First-principles data

We ran r2SCAN+rVV10 on Pn-3m Cu2O(110) on Fddd Sc2Te3(001) and found that its d_min (film–substrate) is 2.00 Å.
When Ge₂SnSe₂Te₂ [C2/m] is calculated with mBEEF (remark: doubtful: it includes the strain energy of another functional's geometry), the ΔH_f is 0.02 eV/atom.
We ran RPA+ on HSE06's orbitals on O migration by the vacancy mechanism in GaN (wurtzite, on N's site, paired with a vacancy of N, charge +2) (remark: The guest and the vacancy have formal charges of one sign, so they may repel, and be kept together only by the definition; this method missed its lab check) and found that its ΔE_m for migration in the (0 0 1) plane is 4.15 eV.
When intermetallic Cu₆ZnGa [P-6m2] is calculated with PBEsol, the mean density of states in a window of roughly ±0.4 eV centred on E_F is 0.292 states/eV per atom.
We ran r2SCAN on MnSc₂Se₄ (manganese scandium selenide) [C2/m] (for T = 300 K) and found that its lattice thermal conductivity is 2.9 W/(m·K), its monoisotopic lattice thermal conductivity is 2.9 W/(m·K), its phonon thermal conductivity for a grain size of 100 nm is 2.2 W/(m·K), its lattice thermal diffusivity is 1.7 mm²/s, its C_V is 1.70 MJ/(m³ K) and its heat-capacity-weighted anharmonic linewidth (% of frequency) is 2.1.
We ran HSE06 on a randomly mixed alloy of Bi₂Te₂Se₀.₄S₀.₆ [R-3m] and found that its calculated energy band gap is 0.73 eV.
When SrMg2Cu2Ge2 [R-3m] is calculated with r2SCAN, the density of states at the Fermi level is 0.22 per eV per atom.
We ran PBEsol on LiBaAlSb2 [I-4m2] and found that its ΔH_f is -0.69 eV/atom.
When Li₂SO₄ [Cmcm] is calculated with r2SCAN, the shear modulus μ is 34.4 GPa, the E is 87.1 GPa, the ν is 0.27, the mass density is 2.69 g/cm3, the bulk modulus is 61.8 GPa and the universal anisotropy index A^U is 0.68. When Li2SO4 (fcc, Fm-3m) is measured, the bulk modulus is 19.7 GPa (single crystal, 920 K, from elastic constants, Brillouin scattering). When Li2SO4 (monoclinic, P21/c) is measured, the density is 2.22 g/cm³.
When Ag2TiSeTe2 [Cmc21] is calculated with PET-OMat-S (machine-learned potential), the frequency of the lowest Γ-point optical mode (negative values denote imaginary frequencies) is 19.20 cm^-1.
When CaLa₂Pd₄As₄ (calcium lanthanum palladium arsenide) [Pmmm] is calculated with r2SCAN, the La quadrupolar coupling constant C_Q (absolute value) is 8.86 MHz and the maximum lanthanum nuclear quadrupole resonance (NQR) frequency is 1.90 MHz.
When LiNiAsO₄ [Imma] is calculated with r2SCAN+U, the electron m* (∥ a) is 0.38 m_e, the m_e* along b is 0.46 m_e and the electron effective mass along [001] is 0.47 m_e.
When K2Sm2IrO7 [R-3c] is calculated with r2SCAN, the number of electrons in occupied 3p states per K atom is 5.9, the barycentre of the filled part of the K 3p band referenced to the valence band edge E_v is -12.05 eV, the number of electrons in occupied 5d states per Sm atom is 1.2, the barycentre of the filled part of the Sm 5d band referenced to the valence band edge E_v is -2.37 eV, the number of electrons in occupied 5d states per Ir atom is 6.0 and the barycentre of the filled part of the Ir 5d band referenced to the valence band edge E_v is -4.93 eV.
We ran r2SCAN on intermetallic SrNi₄In [F-43m] and found that its incompressibility is 113 GPa.
We ran r2SCAN on Ga₅N₂As₃ [Imm2] (in the unit cell of Ga₅N₂P₃) (remark: without LO-TO splitting) and found that its ω_max(Γ) is 605 cm^-1.
When a neutral Ge-on-vanadium antisite defect in Ti₂VGe₂ (titanium vanadium germanide) [P4/mbm] (30 atoms per supercell, pure elements as reference) is calculated with PBEsol, the formation enthalpy is 1.50 eV.